orthorhombic TaBiBa₂O₆ (space group Pmm2) by rev-vdW-DF2 -> unit cell volume (Z = 1) 176.6 Å³